Calculated properties

compound & space group & case & theory & volume [Å³/atom] \\
\hline
ZrSiC2 & P3m1, No. 156 & +1.2% [11-20] uniaxial strain & PET-OMat-S (machine-learned potential) & 14 \\